Computed values

1. Sr5Sn2Te2 (space group Cmce): r2SCAN+rVV10 mean electron effective mass 0.94 m_e
2. C2H8N10O2 (space group P21/c): r2SCAN+rVV10 mean electron effective mass 8.10 m_e
3. CsNaLiP (space group R3m): r2SCAN+rVV10 mean electron effective mass 0.22 m_e
4. AgHgBr2Cl (space group P21/m): r2SCAN+rVV10 mean electron effective mass 0.33 m_e
5. PbLuF5 (space group C2/c): DFT-r2SCAN mean electron effective mass 0.78 m_e
6. Cs2SiH6 (space group Fm-3m), +1% uniaxial strain along [001]: MS2 mean electron effective mass 0.45 m_e
7. Sr2ZnS3 (space group Pnma): DFT-r2SCAN mean electron effective mass 0.48 m_e
8. Al3PAs2 (space group I-4m2): DFT-r2SCAN (remark: doubtful) mean electron effective mass 0.32 m_e
9. LaSn2TaO6 (space group Fm-3m): SCAN+rVV10 mean electron effective mass 0.28 m_e
10. TlAsTe2 (space group R3m): LAK (remark: doubtful: the gap is so narrow that the bands may be inverted) mean electron effective mass 0.17 m_e
11. KMg4PAs2 (space group P4/mmm), at 4 GPa: TASK mean electron effective mass 0.33 m_e
12. Ga2Al3AsSb4 (space group Cm), uniaxially strained by -1% along [010]: DFT-PBEsol mean electron effective mass 0.05 m_e
13. Tl2PdF3Br (space group Amm2), +6.75% shear, axes [001] and [100]: vdW-DF-cx mean electron effective mass 0.93 m_e
14. MgZn3Hg2Te6 (space group C2), -0.8% isotropic strain within the (001) plane: DFT-PBEsol mean electron effective mass 0.06 m_e
15. SrLa2Se4 (space group Pnma): r2SCAN+rVV10 mean electron effective mass 0.69 m_e
16. K4PtAs2 (space group R-3m): r2SCAN+rVV10 mean electron effective mass 1.60 m_e